{"formula": "PtCu6", "sg": "R-3m", "xc": "r²SCAN", "cell volume V (hexagonal axes) [Å³]": 254.3, "number of formula units Z": 3}
{"formula": "TlSr2BiO5", "sg": "Immm", "xc": "HSE", "cell volume V (18 atoms) [Å³]": 308.8}
{"formula": "K2Ti4O9 (potassium titanium oxide)", "sg": "C2/m, no. 12", "xc": "r2SCAN+rVV10", "cell volume V (Z = 4) [Å³]": 784.8, "volume per atom [Å³]": 13.08}
{"formula": "Au3SI", "sg": "R3m", "xc": "rev-vdW-DF2", "cell volume V (hexagonal axes, 15 atoms) [Å³]": 418.5}
{"formula": "Hf7Si (hafnium silicide)", "sg": "Im-3m, no. 229", "xc": "r²SCAN", "cell volume V [Å³]": 335.2, "number of formula units Z": 2, "volume per atom [Å³]": 20.95}
{"formula": "RbLiRhF6 (rubidium lithium rhodium fluoride)", "sg": "P312, no. 149", "xc": "AM05", "cell volume V [Å³]": 152.5, "number of formula units Z": 1}
{"formula": "rhombohedral KIO3", "xc": "GGA-PBEsol", "cell volume V (hexagonal axes) [Å³]": 258.0, "number of atoms in the cell": 15}
{"formula": "Hf2ZrSiSe8", "sg": "P-42m, no. 111", "xc": "GAM", "cell volume V (Z = 1) [Å³]": 284.3}
{"formula": "Cd3ZnSeTe3", "sg": "P3m1", "xc": "DFT-LDA", "cell volume V [Å³]": 237.5, "number of atoms in the cell": 8}
{"formula": "SiSe2", "sg": "Pa-3, no. 205", "xc": "GGA-PBEsol", "cell volume V [Å³]": 229.6, "number of formula units Z": 4}
{"formula": "CrIr4 intermetallic", "sg": "I4/m, no. 87", "xc": "SevenNet-l3i5 (machine-learned potential)", "cell volume V (10 atoms) [Å³]": 139.9, "volume per atom [Å³]": 13.99}
{"formula": "RbTaF6", "sg": "R-3m", "xc": "r²SCAN", "cell volume V (hexagonal axes, Z = 3) [Å³]": 404.2}
{"formula": "Li6GeBr8", "sg": "Fm-3m, no. 225", "xc": "r2SCAN+rVV10", "cell volume V (60 atoms) [Å³]": 1321}
{"formula": "HfZrO4 (hafnium zirconium oxide)", "sg": "P-4m2, no. 115", "xc": "GGA-PBE", "cell volume V (6 atoms) [Å³]": 68.64, "volume per atom [Å³]": 11.44}
{"formula": "MnPtFe4", "sg": "Cmmm", "xc": "HISS", "cell volume V [Å³]": 167.6, "number of formula units Z": 2, "volume per atom [Å³]": 13.97}
{"formula": "Sr3GaO (strontium gallium oxide)", "sg": "Pm-3m, no. 221", "xc": "OFR2", "cell volume V [Å³]": 131.6, "number of formula units Z": 1}
{"formula": "Pd3Si (palladium silicide)", "sg": "Pnma, no. 62", "xc": "PET-OMat (a learned potential that was trained on PBE), at its own relaxed structure and not DFT's", "cell volume V (Z = 4) [Å³]": 238.7, "volume per atom [Å³]": 14.92}
{"formula": "PtMoO4 (platinum molybdenum oxide)", "sg": "P2/c, no. 13", "xc": "PET-OMat-S (machine-learned potential)", "cell volume V (12 atoms) [Å³]": 137.2, "volume per atom [Å³]": 11.43}
{"formula": "MgCd4S3Te2", "sg": "I-4m2, no. 119", "xc": "r2SCAN+D3(BJ)-ATM", "cell volume V [Å³]": 566.9, "number of formula units Z": 2, "volume per atom [Å³]": 28.34}
{"formula": "SnPb2SeTe2", "sg": "P-3m1", "xc": "r²SCAN", "cell volume V (Z = 1) [Å³]": 193.1}
{"formula": "Ba2CrNbO6 (barium chromium niobium oxide)", "sg": "P6_3/mmc, no. 194", "xc": "r2SCAN+U", "cell volume V [Å³]": 539.2, "number of atoms in the cell": 40, "volume per atom [Å³]": 13.48}
{"formula": "BaIn2 intermetallic", "sg": "P4/nmm, no. 129", "xc": "PET-OMAD-S (machine-learned potential)", "cell volume V (6 atoms) [Å³]": 199.0}
{"formula": "TlScF6 (thallium scandium fluoride)", "sg": "R-3, no. 148", "xc": "HISS", "cell volume V (hexagonal axes) [Å³]": 424.5, "number of atoms in the cell": 24}
{"formula": "D022 Mn3Ge", "xc": "CHGNet 0.3.0 (machine-learned potential)", "remark": "not the ground state", "cell volume V (8 atoms) [Å³]": 94.31, "volume per atom [Å³]": 11.79}